Formula & Symmetry & System & Theory & Remark & Work function [eV] \\
\hline
Sn3AsTe2(01-11) surface & #164 & - & r2SCAN+rVV10 & - & 4.64 \\
Mn5Co6Ga & Cmmm & (100) surface, ending in Mn5Co6Ga over Mn5Co6Ga & r²SCAN & - & 4.46 \\
ZrNiGe & P63mc & (10-10) surface, 10.6 Å film & LDA & - & 4.80 \\
La5RuTl2 & Pbam & (010) surface & r²SCAN & - & 2.92 \\
tetragonal Cr2CuO4(101) surface & #141 & Cr-terminated, with Cu beneath & r²SCAN & - & 2.52 \\
As2Se3 & - & point defect Si_As (6-fold site) in a sheet, 25% Si-doped & PBEsol+D3(BJ) & doubtful & 4.36 \\
Rh2MgSi(001) surface & #63 & 17.5-Å-thick slab & MGGAC & - & 3.96 \\
Ca5Si3(001) surface & #140 & Si-terminated, with 2 Ca beneath & r²SCAN & - & 4.46 \\
fluorite-type In2Pt(111) surface & - & - & r²SCAN & - & 4.20 \\
InLiSe2(10-10) surface & #166 & 7.9-Å-thick slab & mBEEF & doubtful & 5.53 \\
Ti2NbIn & Fm-3m & (110) surface, 4.6 Å film & MS-PBEl & - & 4.19 \\
CaBi2O6 & P42/mnm & (001) surface, ending in half a plane of CaO2 over Bi & r²SCAN & - & 4.54 \\